{"compound": "MnPt9In2", "space_group": "P4/mmm, #123", "method": "r2SCAN", "states at Fermi level with spin-orbit coupling [per eV per atom]": 0.80}
{"compound": "Cu4ScTe4", "space_group": "I-42m, #121", "method": "r2SCAN", "states at Fermi level with spin-orbit coupling [per eV per atom]": 0.46}
{"compound": "La8Bi3AsTe4", "space_group": "R-3m, #166", "method": "r2SCAN+rVV10", "states at Fermi level with spin-orbit coupling [per eV per atom]": 0.47}
{"compound": "AgCrTaS4", "space_group": "Imma, #74", "method": "r2SCAN", "states at Fermi level with spin-orbit coupling [per eV per atom]": 0.36}